Computed values

Within DFT-r2SCAN, the (010) surface of orthorhombic SrSnO3 [Pnma] (ending in SrO over O, from the bulk band edges) is found to have a surface electron affinity of 1.80 eV.
K3AcSb2O6 [P-3m1] was studied in DFT-r2SCAN, where its hole mass (in the ab plane) equals 2.1 m_e and its hole mass (along c) equals 1.8 m_e.
La8Sn5S [I-4] was studied in DFT-r2SCAN, where its magnetic moment equals 0.13 μB/atom.
Within DFT-r2SCAN, SrAuAs [P63/mmc] is found to have a mean Bader basin volume (Sr) of 18.9 Å³, a mean Bader basin volume (Au) of 27.9 Å³ and a mean Bader basin volume (As) of 27.6 Å³.
GaOCl [Pmmn] was studied in r2SCAN+rVV10, where its hole density of states mass equals 9.5 m_e, its effective density of valence states at 300 K equals 7.4e+20 per cm³ and its distance to the next valence band equals 0.00 eV.
K7BiO2 [Cmmm] was studied in DFT-HSE06, where its computed least direct gap equals 0.28 eV and its computed band gap with spin-orbit coupling equals 0.00 eV.
W(110) on MgO(001) (rock salt structure) was studied in r2SCAN+rVV10 with HSE06 band edges, where its electron barrier equals 3.25 eV.
Substitutional manganese on the tantalum site (Mn_Ta) in M'-LuTaO4 [P2/c] (in the growth limit that most favours this defect) was studied in r2SCAN with HSE06 band edges (remark: further charges may be stable), where its formation energy with Fermi level at valence band top (charge 0) equals 1.66 eV, its formation energy with Fermi level at valence band top (charge -1) equals 3.50 eV, its formation energy with Fermi level at valence band top (charge -2) equals 7.00 eV and its formation energy with Fermi level at valence band top (charge -3) equals 11.21 eV.
Y3TaPt12 [P4/mmm] was studied in DFT-r2SCAN, where its permittivity at 633 nm (ε1) equals 22 and its permittivity at 633 nm (ε2) equals 31.
CB electrons in CaCl2·2H2O [Pbcn] was studied in HSE06+SOC, where its Seebeck coefficient at 900 K (doping 1e+18 per cm³) equals -536 μV/K, its Seebeck coefficient at 900 K (doping 1e+19 per cm³) equals -339 μV/K and its Seebeck coefficient at 900 K (doping 1e+20 per cm³) equals -158 μV/K.
Within r2SCAN+rVV10, Sr2ZnAsP [Cmc21] is found to have a vibrational free energy (50 K) of 27 meV/atom, a vibrational free energy (100 K) of 22 meV/atom, a vibrational free energy (200 K) of 1 meV/atom, a vibrational free energy (298 K) of -32 meV/atom, a vibrational free energy (600 K) of -175 meV/atom and a vibrational free energy (1000 K) of -425 meV/atom.
SrPt2Bi2 [P4/nmm] was studied in r2SCAN+rVV10, where its interband ε2 (3 eV) equals 10 and its interband ε2 (5 eV) equals 8.3.
Within DFT-r2SCAN, Rh3Si2 [P-3m1] is found to have a states at the Fermi level per eV per atom of its element (Rh 4d) of 0.26 and a states at the Fermi level per eV per atom of its element (Si 3p) of 0.089.
RbLiCuAs [P21/m] (+2% biaxial strain parallel to (001)) was studied in GW (G0W0@HSE06), where its computed smallest direct gap equals 1.708 eV.
Tl2PuO2F4 [C2/m] was studied in r2SCAN+U, where its nearest neighbours (Pu–O) equals 1.76 Å, its nearest neighbours (Pu–F) equals 2.22 Å and its nearest neighbours (Tl–F) equals 2.70 Å.
Within DFT-PBEsol, pyrochlore Y2Mo2O7 (under 10 GPa) is found to have a magnetic moment of 0.36 μB/atom.
Within r2SCAN with HSE06 band edges, substitutional carbon on the nitrogen site (C_N) in BaSi6ON8 [Imm2] (Wyckoff 4d, x = 0, y = 0.31, z = 0.81) (remark: further charges may be stable) is found to have a transition level above valence band (0/-1) of 1.81 eV and a transition level below conduction band (0/-1) of 3.81 eV.
Within r2SCAN+D3(BJ), Cu3BS4 [I-42m] is found to have a formation energy of -0.46 eV/atom.
Within DFT-r2SCAN, MgPtZn2 [I4/mmm] is found to have a quadrupole coupling size (Zn) of 10.7 MHz and a highest NQR line (Zn) of 3.22 MHz.
La3(TeO6)(BO3) [P63] was studied in DFT-r2SCAN (remark: signs depend on the cell's orientation), where its second-harmonic coefficient (d31) equals 0.34 pm/V and its second-harmonic coefficient (d33) equals -0.12 pm/V.
Within DFT-r2SCAN, WCo [P4/mmm] is found to have a volume of 12.9 Å³/atom.
SrGa2O4 [I-42d] was studied in DFT-r2SCAN, where its electron effective mass equals 0.36 m_e.
Cu2AlBSe4 [I-4] was studied in DFT-HSE06, where its computed band gap equals 2.64 eV.
Zr substituting for Sc in LaScAl4 [F-43m] (1 in 4) was studied in DFT-HSE06, where its density of states within about 0.4 eV of the Fermi level equals 0.423 states/eV per atom.